K<sub>2</sub>Ni(CO<sub>3</sub>)<sub>2</sub>·4H<sub>2</sub>O in #14 was studied in r2SCAN+U+rVV10, where its C<sub>V</sub> at 50 K equals 60 J/(mol K), its C<sub>V</sub> at 100 K equals 145 J/(mol K), its C<sub>V</sub> at 200 K equals 237 J/(mol K), its C<sub>V</sub> at 298 K equals 297 J/(mol K), its C<sub>V</sub> at 600 K equals 409 J/(mol K) and its C<sub>V</sub> at 1000 K equals 476 J/(mol K).
Within r²SCAN, Ca<sub>2</sub>LaO<sub>6</sub>Ta in #7 is found to have a C<sub>V</sub> at 50 K of 36 J/(mol K), a C<sub>V</sub> at 100 K of 91 J/(mol K), a C<sub>V</sub> at 200 K of 166 J/(mol K), a C<sub>V</sub> at 298 K of 201 J/(mol K), a C<sub>V</sub> at 600 K of 235 J/(mol K) and a C<sub>V</sub> at 1000 K of 244 J/(mol K).
Within r2SCAN+U, BaYCuCoO5 in P4mm is found to have a C<sub>V</sub> at 50 K of 31.5 J/(mol K), a C<sub>V</sub> at 100 K of 85.5 J/(mol K), a C<sub>V</sub> at 200 K of 154.8 J/(mol K), a C<sub>V</sub> at 298 K of 185.4 J/(mol K), a C<sub>V</sub> at 600 K of 213.3 J/(mol K) and a C<sub>V</sub> at 1000 K of 220.5 J/(mol K).
Ba5V3O12Cl in P63/m was studied in r²SCAN, where its C<sub>V</sub> at 50 K equals 124 J/(mol K), its C<sub>V</sub> at 100 K equals 244 J/(mol K), its C<sub>V</sub> at 200 K equals 357 J/(mol K), its C<sub>V</sub> at 298 K equals 416 J/(mol K), its C<sub>V</sub> at 600 K equals 485 J/(mol K) and its C<sub>V</sub> at 1000 K equals 508 J/(mol K).
Within r²SCAN, Cu<sub>3</sub>S<sub>3</sub>SeV in #160 is found to have a C<sub>V</sub> at 50 K of 45.6 J/(mol K), a C<sub>V</sub> at 100 K of 101.6 J/(mol K), a C<sub>V</sub> at 200 K of 158.4 J/(mol K), a C<sub>V</sub> at 298 K of 178.4 J/(mol K), a C<sub>V</sub> at 600 K of 193.6 J/(mol K) and a C<sub>V</sub> at 1000 K of 197.6 J/(mol K).
Within r²SCAN, AgLa<sub>3</sub>S<sub>7</sub>Si in #173 is found to have a C<sub>V</sub> at 50 K of 78 J/(mol K), a C<sub>V</sub> at 100 K of 168 J/(mol K), a C<sub>V</sub> at 200 K of 245 J/(mol K), a C<sub>V</sub> at 298 K of 271 J/(mol K), a C<sub>V</sub> at 600 K of 292 J/(mol K) and a C<sub>V</sub> at 1000 K of 296 J/(mol K).
HfZr3O8 in P-1 was studied in r²SCAN, where its C<sub>V</sub> at 50 K equals 23 J/(mol K), its C<sub>V</sub> at 100 K equals 80 J/(mol K), its C<sub>V</sub> at 200 K equals 174 J/(mol K), its C<sub>V</sub> at 298 K equals 226 J/(mol K), its C<sub>V</sub> at 600 K equals 276 J/(mol K) and its C<sub>V</sub> at 1000 K equals 290 J/(mol K).
Ba4ZrRu3O12 in R-3m was studied in r²SCAN, where its C<sub>V</sub> at 50 K equals 90 J/(mol K), its C<sub>V</sub> at 100 K equals 198 J/(mol K), its C<sub>V</sub> at 200 K equals 338 J/(mol K), its C<sub>V</sub> at 298 K equals 406 J/(mol K), its C<sub>V</sub> at 600 K equals 472 J/(mol K) and its C<sub>V</sub> at 1000 K equals 488 J/(mol K).
Within r2SCAN+U, MnO<sub>7</sub>Sr<sub>3</sub>Ti in #107 is found to have a C<sub>V</sub> at 50 K of 36 J/(mol K), a C<sub>V</sub> at 100 K of 108 J/(mol K), a C<sub>V</sub> at 200 K of 199 J/(mol K), a C<sub>V</sub> at 298 K of 242 J/(mol K), a C<sub>V</sub> at 600 K of 282 J/(mol K) and a C<sub>V</sub> at 1000 K of 293 J/(mol K).
barium nickel tantalate (Ba3NiTa2O9) in #164 was studied in r2SCAN+U, where its C<sub>V</sub> at 50 K equals 61 J/(mol K), its C<sub>V</sub> at 100 K equals 152 J/(mol K), its C<sub>V</sub> at 200 K equals 255 J/(mol K), its C<sub>V</sub> at 298 K equals 304 J/(mol K), its C<sub>V</sub> at 600 K equals 352 J/(mol K) and its C<sub>V</sub> at 1000 K equals 366 J/(mol K).
Sr2P7Br in P213 was studied in r²SCAN, where its C<sub>V</sub> at 50 K equals 75 J/(mol K), its C<sub>V</sub> at 100 K equals 130 J/(mol K), its C<sub>V</sub> at 200 K equals 193 J/(mol K), its C<sub>V</sub> at 298 K equals 219 J/(mol K), its C<sub>V</sub> at 600 K equals 241 J/(mol K) and its C<sub>V</sub> at 1000 K equals 246 J/(mol K).
AsBa<sub>2</sub>GaSn in #11 was studied in r2SCAN+rVV10, where its C<sub>V</sub> at 50 K equals 67.5 J/(mol K), its C<sub>V</sub> at 100 K equals 101.5 J/(mol K), its C<sub>V</sub> at 200 K equals 117.5 J/(mol K), its C<sub>V</sub> at 298 K equals 121.5 J/(mol K), its C<sub>V</sub> at 600 K equals 124.0 J/(mol K) and its C<sub>V</sub> at 1000 K equals 124.5 J/(mol K).
BrFeO<sub>3</sub>Sr<sub>2</sub> in #129 was studied in r2SCAN+U+rVV10, where its C<sub>V</sub> at 50 K equals 36.4 J/(mol K), its C<sub>V</sub> at 100 K equals 84.0 J/(mol K), its C<sub>V</sub> at 200 K equals 130.9 J/(mol K), its C<sub>V</sub> at 298 K equals 150.5 J/(mol K), its C<sub>V</sub> at 600 K equals 167.3 J/(mol K) and its C<sub>V</sub> at 1000 K equals 172.2 J/(mol K).
Within r2SCAN+U, monoclinic FeNbO4 in P2/c is found to have a C<sub>V</sub> at 50 K of 10.8 J/(mol K), a C<sub>V</sub> at 100 K of 39.6 J/(mol K), a C<sub>V</sub> at 200 K of 87.6 J/(mol K), a C<sub>V</sub> at 298 K of 112.8 J/(mol K), a C<sub>V</sub> at 600 K of 138.0 J/(mol K) and a C<sub>V</sub> at 1000 K of 145.2 J/(mol K).
cesium triborate (CsB3O5) in #19 was studied in r²SCAN, where its C<sub>V</sub> at 50 K equals 34.2 J/(mol K), its C<sub>V</sub> at 100 K equals 56.7 J/(mol K), its C<sub>V</sub> at 200 K equals 91.8 J/(mol K), its C<sub>V</sub> at 298 K equals 122.4 J/(mol K), its C<sub>V</sub> at 600 K equals 178.2 J/(mol K) and its C<sub>V</sub> at 1000 K equals 204.3 J/(mol K).
Within r²SCAN, alpha-gadolinium metaborate (GdB3O6) is found to have a C<sub>V</sub> at 50 K of 20 J/(mol K), a C<sub>V</sub> at 100 K of 55 J/(mol K), a C<sub>V</sub> at 200 K of 105 J/(mol K), a C<sub>V</sub> at 298 K of 141 J/(mol K), a C<sub>V</sub> at 600 K of 202 J/(mol K) and a C<sub>V</sub> at 1000 K of 229 J/(mol K).